With r2SCAN+rVV10, we obtain for NaPuSn2Br8 (space group P-1) a unit-cell volume of 404.3 Å³ and a number of formula units Z of 1.
Calculations on Heusler HfNi2Al with GGA-PBEsol yield a unit cell volume of 217.7 Å³ and a number of atoms in the cell of 16.